Calculated properties

omega-phase columbium by PW91 => cell volume V 55.56 Å³, number of atoms in the cell 3